PtPb (P63/mmc), (11-20) surface
functional: DFT (PBE)
surface energy: 0.67 J/m²

Ba2AgReO6 (C2/m)
functional: DFT (r2SCAN)
volume: 15.0 Å³ per atom